DFT results

Ni2PtCu4Al3 in P3m1 / GGA-PBEsol / volume per atom: 13.7 A^3/atom
FeSi-type RuSi in P213, at 600 K / r²SCAN / phonon frequency below which 50% of the heat is carried: 83 1/cm / phonon frequency below which 90% of the heat is carried: 211 1/cm
MgTi₂V in P4/mmm / r²SCAN / ε_1 at 633 nm: 3.8 / imaginary part of the dielectric constant at a wavelength of 633 nm: 19
Co₆Ni₄Pd₃Cu₁₁ in P2/m / r²SCAN / volume per atom: 11.6 A^3/atom